Calculated properties

* LaY<sub>2</sub>Ga<sub>4</sub> (Immm): r²SCAN interband imaginary permittivity ε″ at 3 eV 13, interband imaginary permittivity ε″ at 5 eV 9.7